DFT results

* W8Hg [I4/mmm, #139], +3.6% uniaxial strain along [001]: r2SCAN lowest optical phonon at the zone centre (negative if imaginary) 54.89 cm⁻¹
* CsAtCl6 [R-3m]: r2SCAN+rVV10 electron mass (in the ab plane) 1.5 m_e, electron mass (along c) 0.68 m_e
* PtTe [P4_2/mmc, #131]: r2SCAN+rVV10 field gradient Vzz (Te) 12.6 ×10²¹ V/m², field gradient's asymmetry (Te) 0.00
* half-Heusler ThNiSn, at 600 K: r2SCAN lattice thermal conductivity 3.1 W/(m K), isotopically pure lattice thermal conductivity 3.2 W/(m K), lattice thermal conductivity in 100 nm grains 2.6 W/(m K), lattice thermal diffusivity 1.8 mm²/s, isochoric heat capacity 1.75 MJ/(m³ K), heat capacity weighted anharmonic linewidth percent of frequency 2.9
* CaB4O6F2 [P-1]: diffusion Monte Carlo on cohesion (with LDA's fixed nodes) cohesive energy by diffusion Monte Carlo 6.42 eV per atom
* Sn3PS4F3 [R3]: r2SCAN volume 26 Å³/atom
* BaMgRhIn2 [P4/mmm, #123]: r2SCAN resistivity times mean free path along worst axis 29.8 ×10⁻¹⁶ Ω m², spin polarisation of current 25 %
* Rh10SnPb [C2/m, #12], +2% uniaxial strain along [100], other dimensions held: r2SCAN lowest optical phonon at the zone centre (negative if imaginary) 72.84 cm⁻¹
* C12H11HgI2N3O2 [P-1, #2]: r2SCAN+rVV10 energy above hull 247 meV/atom, cohesive energy 4.73 eV/atom, density 2.92 g/cm³, formation energy with spin-orbit coupling -0.148 eV/atom
* V6O7F5 [P1, #1]: r2SCAN+U volume 11 Å³/atom
* RbK2LaBr6 [R3, #146], on the lattice of RbK2LaI6: r2SCAN lowest optical phonon at the zone centre (negative if imaginary) 19.92 cm⁻¹, mean electronic relative permittivity 2.257, long-wavelength refractive index (mean over directions) 1.502, birefringence (extraordinary less ordinary index) -0.005
* Ba2Sr2P2O [I4/mmm, #139]: r2SCAN+rVV10 gap slope with pressure -40.9 meV/GPa, calculated gap slope with log volume 2.12 eV, calculated least direct gap slope with log volume 2.12 eV, hydrostatic bulk modulus 51.8 GPa